| compound | symmetry | functional | result |
|---|---|---|---|
| HfMn2Ga4 | I4/mmm | r2SCAN meta-GGA | ΔE_hull 55 meV per atom; crystal binding energy relative to isolated atoms 3.75 eV/atom; density of states at the Fermi energy 0.37 per eV per atom; Sommerfeld constant without mass enhancement 6.02 mJ/(mol K²); mass per unit volume 8.79 g/cm3; formation energy E_f calculated with spin–orbit coupling (SOC) -0.294 eV/atom |
| Ba7Sr2Ag2 | Cm, monoclinic | r2SCAN meta-GGA | ΔE_hull 29 meV per atom; crystal binding energy relative to isolated atoms 2.23 eV/atom; density of states at the Fermi energy 0.66 per eV per atom; Sommerfeld constant without mass enhancement 17.1 mJ/(mol K²); mass per unit volume 3.72 g/cm3 |
| Sr6Zn2Al | Immm, orthorhombic | r2SCAN meta-GGA | ΔE_hull 34 meV per atom; crystal binding energy relative to isolated atoms 2.04 eV/atom; density of states at the Fermi energy 0.66 per eV per atom; Sommerfeld constant without mass enhancement 13.95 mJ/(mol K²); mass per unit volume 3.30 g/cm3 |
| Ni2VGa | I4/mmm, tetragonal | r2SCAN meta-GGA | ΔE_hull 10 meV per atom; crystal binding energy relative to isolated atoms 4.51 eV/atom; density of states at the Fermi energy 0.54 per eV per atom; Sommerfeld constant without mass enhancement 5.08 mJ/(mol K²); mass per unit volume 8.29 g/cm3 |